crystal	space group	theory	result
Ba2AgZn4Si3	#115	r2SCAN meta-GGA	modulus of rigidity 29.5 GPa; Young's modulus 76.7 GPa; Poisson's ratio 0.30; mass per unit volume 5.76 g cm⁻³; incompressibility K 63.8 GPa; universal anisotropy index A^U 0.21
LiTcP	#129	r2SCAN meta-GGA	modulus of rigidity 41 GPa; Young's modulus 107 GPa
SrTi4(AsO4)6	R-3	r2SCAN meta-GGA	modulus of rigidity 44 GPa; Young's modulus 106 GPa
Sc3Co2In3	#71	r2SCAN meta-GGA	modulus of rigidity 52.2 GPa; Young's modulus 129 GPa; Poisson's ratio 0.24; mass per unit volume 6.52 g cm⁻³; incompressibility K 81.5 GPa; universal anisotropy index A^U 0.28
Mn2Ga3	#83	r2SCAN meta-GGA	modulus of rigidity 58 GPa; Young's modulus 143 GPa
Ca2CdAs2	#36	r2SCAN+rVV10	modulus of rigidity 30.4 GPa; Young's modulus 75.5 GPa; Poisson's ratio 0.24; mass per unit volume 4.54 g cm⁻³; incompressibility K 45.2 GPa; universal anisotropy index A^U 0.77
Y6RhO12	#148	r2SCAN meta-GGA	modulus of rigidity 67.7 GPa; Young's modulus 177 GPa; Poisson's ratio 0.31; mass per unit volume 5.39 g cm⁻³; incompressibility K 153 GPa; universal anisotropy index A^U 0.16
Y3CoGa3Ge2	#189	r2SCAN meta-GGA	modulus of rigidity 64.0 GPa; Young's modulus 155 GPa; Poisson's ratio 0.21; mass per unit volume 6.58 g cm⁻³; incompressibility K 87.3 GPa; universal anisotropy index A^U 0.43